First-principles data

We ran optB88-vdW on Sc$_{3}$HfZr$_{2}$Ir$_{6}$ (space group Cmmm, orthorhombic) (remark: doubtful: it includes the strain energy of another functional's geometry) and found that its mixing enthalpy with respect to P4/mmm ScHfIr$_{2}$ and P4/mmm ScZrIr$_{2}$ is 1.523 meV/atom.